Simulation summary

Formula & Symmetry & System & Theory & Remark & Result \\
\hline
CuVS$_{3}$ & Pnma & - & hybrid DFT (HSE06) & - & calculated minimum direct band gap 0.83 eV; calculated band gap with SOC 0.74 eV; calculated direct gap E$_{g}$,dir with spin-orbit coupling included 0.82 eV \\
Eu$_{2}$AmTaO$_{6}$ & P2$_{1}$/c & - & DFT (r2SCAN) & - & magnitude of the Eu spin magnetic moment with spin-orbit coupling 6.54 Bohr magnetons; magnitude of the Am spin magnetic moment with spin-orbit coupling 5.43 Bohr magnetons; total spin magnetization with SOC 19.78 μB per formula unit \\
CaTa$_{2}$O(P$_{4}$O$_{13}$)(P$_{2}$O$_{7}$) & C2/m & hydrogen in an interstitial position & r2SCAN with HSE06 band edges & further charges may be stable & N$_{unpaired}$ (q = +1) 0.00; N$_{unpaired}$ (q = 0) 1 \\
NiOsF$_{6}$ & R$\bar{3}$ & - & r2SCAN with the gap of HSE06, with independent particles & - & k$_{film}$(248 nm) 0.60; index of refraction of the film at 248 nm 1.71 \\
Al2O3 & - & Cu migration by the interstitial mechanism, θ-phase, charge +1 & RPA+ on HSE06's orbitals & In this method r2SCAN's two structures are level within 0.03 eV, so they probably aren't its own minimum and saddle, and its own barrier may be higher; this method missed its lab check & E$_{mig}$ for diffusion along [0 1 0] 0.03 eV \\
K3Np2PuTe6 & C2/m & - & hybrid DFT (HSE06) & - & calculated bandgap energy 1.5 eV \\
RuAl(110) on an AlF$_{3}$(10$\bar{1}$0) substrate & - & - & r2SCAN+rVV10 & this method failed a lab check: a work of adhesion's change between two substrates & ideal work of separation 0.84 J/m^2; W$_{ad}$ (capped at 2γ_metal) 0.84 J/m^2; contact angle θ 134 degrees \\
Nd$_{2}$O$_{2}$(CN$_{2}$) & P$\bar{3}$m1 & - & DFT (r2SCAN) & - & largest eigenvalue of κ$_{lat}$ (r2SCAN, phonon BTE, T = 300 K) 10.81 W m⁻¹ K⁻¹ \\
Y$_{2}$H$_{2}$Br$_{3}$Cl & P3m1 & - & r2SCAN+rVV10 & - & ΔH$_{f}$ -1.8 eV atom⁻¹ \\
ZrPdCu$_{2}$ & Cmcm & - & DFT (r2SCAN) & - & Drude plasma energy ħΩ_p 3.55 eV; RMS Fermi velocity 4.07 ×10⁵ m/s; ρλ 17.9 ×10⁻¹⁶ Ω m²; minimum plasma frequency 2.42 eV; maximum plasma frequency 4.49 eV; ρλ along the most favorable axis 12.1 ×10⁻¹⁶ Ω m² \\
Mg$_{6}$CoIn$_{2}$ & P$\bar{6}$2m & - & DFT (r2SCAN) & - & net magnetization 0.0 μB/atom \\
Fe$_{6}$Si & R$\bar{3}$m & - & DFT (r2SCAN) & - & width of the hyperbolic region 0.00 eV; avg. Im ε$_{inter}$ for λ from 800 to 2500 nm 33 \\
Y$_{7}$Co$_{2}$Bi$_{2}$ & Imm2 & - & DFT (r2SCAN) & - & ΔH$_{f}$ -0.4 eV atom⁻¹ \\
KNdSiS$_{4}$ & P2$_{1}$ & - & r2SCAN+rVV10 & 4f levels left out & spontaneous electric polarisation (P$_{s}$) 7.5 μC/cm²; ferroelectric switching barrier (upper bound) 2.8 meV atom⁻¹; potential-well depth of the polar phase (upper limit) 2.8 meV atom⁻¹; intrinsic coercive field E$_{c}$ (upper bound) 3.8 MV/cm; nonpolar reference energy per atom above the polar state 2.8 meV atom⁻¹ \\
La2Rh2Cu & C2/c & - & DFT (r2SCAN) & - & L* 77; colour parameter a* 0.00; b* 0.00; CIELAB chroma C* 0.00 \\
WAl & P4/nmm & - & PET-OMAD-S (machine-learned potential) & - & bulk modulus B 184 GPa \\
cubic GaP(110) deposited on trigonal MgAl$_{2}$C$_{2}$(10$\bar{1}$1) & - & - & r2SCAN+rVV10 & - & ideal work of separation 0.742 J/m^2; shortest distance across the interface 2.05 Å; interfacial dipole energy 1.02 eV \\
Ba$_{3}$Mn$_{2}$S$_{6}$ & I4/mmm & - & r2SCAN+rVV10 & - & bulk modulus B 55 GPa \\
ZnBeSe$_{2}$ & Pna2$_{1}$ & - & hybrid DFT (HSE06) & - & calculated minimum direct band gap 3.64 eV \\
Y6WSe12 & R-3 & - & PET-OMAD-S (machine-learned potential) & - & Hill-averaged shear modulus G$_{H}$ 22.49 GPa; aggregate Young's modulus Y (VRH) 59.28 GPa; elastic stiffness constant C$_{11}$ 87.99 GPa; elastic stiffness constant C$_{12}$ 49.69 GPa; elastic stiffness constant C$_{13}$ 35.99 GPa; elastic stiffness constant C$_{33}$ 74.57 GPa \\
BaMg$_{5}$As$_{4}$ & P$\bar{3}$m1 & (10$\bar{1}$1)-oriented surface & r2SCAN+rVV10 & - & surface energy 0.7 J/m^2 \\
Hf3ZrO8 & P-1 & - & DFT (r2SCAN) & - & single-crystal elastic constant C44 93.7 GPa; single-crystal elastic constant C55 139 GPa; single-crystal elastic constant C66 96.9 GPa; single-crystal elastic constant C14 -0.3 GPa; single-crystal elastic constant C15 -2.1 GPa; single-crystal elastic constant C16 -47.6 GPa \\
SrCd2Sb2 & P-3m1 & - & r2SCAN + spin-orbit coupling & The undoped crystal's own electrons and holes change the coefficient by 10 μV/K or more up to 10¹⁸ per cm³ at 300 K, up to 10¹⁹ at 600 K and up to 10¹⁹ at 900 K, and the second set's often at heavier doping and lower temperature too. Those values, of which some even have their sign reversed, hang on the gap, and on giving electrons and holes the same relaxation time. r2SCAN usually makes a gap too narrow. HSE06 gives these bands a gap of 0.40 eV & σ$_{aa}$/τ at zero doping and T = 300 K 0.054 ×10¹⁸ per Ω m s; σ$_{aa}$/τ at zero doping and T = 600 K 0.83 ×10¹⁸ per Ω m s; σ$_{aa}$/τ at zero doping and T = 900 K 2.7 ×10¹⁸ per Ω m s; conductivity-to-relaxation-time ratio (undoped, c direction, 300 K) 0.0089 ×10¹⁸ per Ω m s; conductivity-to-relaxation-time ratio (undoped, c direction, 600 K) 0.18 ×10¹⁸ per Ω m s; conductivity-to-relaxation-time ratio (undoped, c direction, 900 K) 0.68 ×10¹⁸ per Ω m s \\
V3SiC & Pnma & - & DFT (r2SCAN) & - & 3d orbital population per V atom (occupied states) 4.0; band center ε_3d − E$_{F}$ of occupied V states -2.48 eV; 3p orbital population per Si atom (occupied states) 3.0; band center ε_3p − E$_{F}$ of occupied Si states -3.91 eV; 2p orbital population per C atom (occupied states) 3.3; band center ε_2p − E$_{F}$ of occupied C states -4.61 eV \\